Task: estimate the DFT-PBE result for lanthanum aluminium oxide [I4/mcm, no. 140].
Answer: unit cell volume (Z = 4) 221.9 Å³

Task: estimate the DFT-HSE06 result for CaTiPb2O6 [F-43m, no. 216].
Answer: unit cell volume (40 atoms) 527.2 Å³

Task: estimate the r2SCAN+U result for Cu2VO3 [P-3, no. 147].
Answer: unit cell volume 612.0 Å³ and number of atoms in the cell 60

Q: What does DFT-r2SCAN give for B4P3N [P-43m]?
A: The unit cell volume (Z = 1) is 81.09 Å³.

Q: What does DFT-r2SCAN give for CuBSeS [I212121, no. 24]?
A: The unit cell volume (Z = 4) is 246.6 Å³.

Q: What does DFT-r2SCAN give for copper tantalum sulfide [I-42m, no. 121]?
A: The unit cell volume (16 atoms) is 299.0 Å³ and the volume per atom is 18.69 Å³.

Q: What does DFT-r2SCAN give for Zr10CuSn7 [P-31m]?
A: The unit cell volume (18 atoms) is 390.4 Å³.

Q: What does vdW-DF3-opt2 give for Nb2Mo2CN3 [P2/m]?
A: The unit cell volume (Z = 1) is 82.62 Å³ and the volume per atom is 10.33 Å³.